LaCuI in #164; r2SCAN+rVV10; quadrupole coupling size (Cu) 20.4 MHz; highest NQR line (Cu) 10.2 MHz; field gradient Vzz (I) 3.50 ×10²¹ V/m²; field gradient's asymmetry (I) 0.00; quadrupole coupling size (I) 58.2 MHz; highest NQR line (I) 17.5 MHz
BaLaAuTeS2 in Cmcm; r2SCAN+rVV10; quadrupole coupling size (La) 28.6 MHz; highest NQR line (La) 5.49 MHz; field gradient Vzz (Te) -23.2 ×10²¹ V/m²; field gradient's asymmetry (Te) 0.20; field gradient Vzz (S) 9.12 ×10²¹ V/m²; field gradient's asymmetry (S) 0.10
C18H10Cl2O2S2 in #2; r2SCAN+rVV10; quadrupole coupling size (S) 31.2 MHz; highest NQR line (S) 17.8 MHz; field gradient Vzz (Cl) 34.2 ×10²¹ V/m²; field gradient's asymmetry (Cl) 0.14; quadrupole coupling size (Cl) 67.6 MHz; highest NQR line (Cl) 33.9 MHz
CsOCN (cesium cyanate) in #46; r²SCAN; quadrupole coupling size (N) 0.702 MHz; highest NQR line (N) 0.574 MHz
NaCuO in #139; r²SCAN; quadrupole coupling size (Cu) 46.5 MHz; highest NQR line (Cu) 23.3 MHz; field gradient Vzz (O) -5.50 ×10²¹ V/m²; field gradient's asymmetry (O) 0.18; quadrupole coupling size (O) 3.41 MHz; highest NQR line (O) 1.02 MHz
RbBrO4 (rubidium perbromate) in #62; r²SCAN; quadrupole coupling size (Br) 3.70 MHz; highest NQR line (Br) 1.95 MHz
La5Ru2Ga in #140; r²SCAN; quadrupole coupling size (Ga) 12.7 MHz; highest NQR line (Ga) 6.35 MHz
VHP2O7 in #4; r2SCAN+U; quadrupole coupling size (H) 0.215 MHz; highest NQR line (H) 0.168 MHz
Ba2Pt4GaSb3 in #115; r²SCAN; quadrupole coupling size (Ga) 8.83 MHz; highest NQR line (Ga) 4.41 MHz
Ni2PdPt3 in #123; r²SCAN; quadrupole coupling size (Pd) 4.15 MHz; highest NQR line (Pd) 1.24 MHz
MnSbF4 in I41/amd; r2SCAN+U; quadrupole coupling size (Sb) 947 MHz; highest NQR line (Sb) 284 MHz; field gradient Vzz (F) 10.0 ×10²¹ V/m²; field gradient's asymmetry (F) 0.10
Sr2Ca2Ga3 in #12; r²SCAN; quadrupole coupling size (Ca) 0.981 MHz; highest NQR line (Ca) 0.210 MHz
BeSO4·4H2O in #120; r2SCAN+rVV10; quadrupole coupling size (S) 0.036 MHz; highest NQR line (S) 0.018 MHz
CaNbRh2 in #123; r²SCAN; quadrupole coupling size (Nb) 12.9 MHz; highest NQR line (Nb) 2.15 MHz; field gradient Vzz (Rh) -6.03 ×10²¹ V/m²; field gradient's asymmetry (Rh) 0.00
Na2Gd2MgSi4O12F2 in #14; r²SCAN; quadrupole coupling size (Gd) 523 MHz; highest NQR line (Gd) 271 MHz; field gradient Vzz (Mg) 0.48 ×10²¹ V/m²; field gradient's asymmetry (Mg) 0.58; quadrupole coupling size (Mg) 2.29 MHz; highest NQR line (Mg) 0.651 MHz
C15H14ClCuN3O6 in #2; r2SCAN+rVV10; quadrupole coupling size (Cl) 69.3 MHz; highest NQR line (Cl) 34.6 MHz
spessartine (Mn3Al2Si3O12); r2SCAN+U; quadrupole coupling size (Al) 2.15 MHz; highest NQR line (Al) 0.645 MHz; field gradient Vzz (Si) -1.64 ×10²¹ V/m²; field gradient's asymmetry (Si) 0.00; field gradient Vzz (O) 5.75 ×10²¹ V/m²; field gradient's asymmetry (O) 0.25
Ti2N2BrCl in Pmm2; r2SCAN+rVV10; quadrupole coupling size (Cl) 11.5 MHz; highest NQR line (Cl) 5.97 MHz
La4RuZn in #15; r²SCAN; quadrupole coupling size (Zn) 1.98 MHz; highest NQR line (Zn) 0.535 MHz
MgAl(HPO4)(PO4)·2H2O in P21; r²SCAN; quadrupole coupling size (Al) 2.93 MHz; highest NQR line (Al) 0.794 MHz
Mn2TaAl in #123; r²SCAN; quadrupole coupling size (Ta) 777 MHz; highest NQR line (Ta) 167 MHz; field gradient Vzz (Al) -1.67 ×10²¹ V/m²; field gradient's asymmetry (Al) 0.00; quadrupole coupling size (Al) 5.93 MHz; highest NQR line (Al) 1.78 MHz
Sr2Zn4AlSi3 in #115; r²SCAN; quadrupole coupling size (Al) 12.7 MHz; highest NQR line (Al) 3.81 MHz
Ru4InSn6 in #121; r²SCAN; quadrupole coupling size (In) 216 MHz; highest NQR line (In) 36.0 MHz
Rb2ZnSe2 in #72; r2SCAN+rVV10; quadrupole coupling size (Zn) 3.30 MHz; highest NQR line (Zn) 0.920 MHz; field gradient Vzz (Se) -13.2 ×10²¹ V/m²; field gradient's asymmetry (Se) 0.13
NHS2O4F2 in #4; r2SCAN+rVV10; quadrupole coupling size (H) 0.207 MHz; highest NQR line (H) 0.167 MHz
ScMgNiRh in #99; r²SCAN; quadrupole coupling size (Mg) 1.09 MHz; highest NQR line (Mg) 0.326 MHz; field gradient Vzz (Ni) -1.70 ×10²¹ V/m²; field gradient's asymmetry (Ni) 0.00; quadrupole coupling size (Ni) 6.67 MHz; highest NQR line (Ni) 3.33 MHz
NiIrIn2 in #123; r²SCAN; quadrupole coupling size (In) 47.8 MHz; highest NQR line (In) 7.97 MHz
TiNi4Ge in C2/m; r²SCAN; quadrupole coupling size (Ge) 28.0 MHz; highest NQR line (Ge) 4.65 MHz
Cs2K2CdAs2 in R-3m; r2SCAN+rVV10; quadrupole coupling size (K) 4.52 MHz; highest NQR line (K) 2.26 MHz; field gradient Vzz (Cd) -29.9 ×10²¹ V/m²; field gradient's asymmetry (Cd) 0.00; field gradient Vzz (As) 10.1 ×10²¹ V/m²; field gradient's asymmetry (As) 0.00
CaGeO3 (calcium metagermanate) in #148; r²SCAN; quadrupole coupling size (Ge) 3.92 MHz; highest NQR line (Ge) 0.653 MHz; field gradient Vzz (O) 7.04 ×10²¹ V/m²; field gradient's asymmetry (O) 0.87; quadrupole coupling size (O) 4.36 MHz; highest NQR line (O) 1.18 MHz
KLiPuCl6 in P-31c; r2SCAN+U; quadrupole coupling size (Li) 0.015 MHz; highest NQR line (Li) 0.008 MHz; field gradient Vzz (Cl) 5.68 ×10²¹ V/m²; field gradient's asymmetry (Cl) 0.52; quadrupole coupling size (Cl) 11.2 MHz; highest NQR line (Cl) 5.86 MHz
SrAg8Al4 in I4/mmm; r²SCAN; quadrupole coupling size (Al) 2.28 MHz; highest NQR line (Al) 0.632 MHz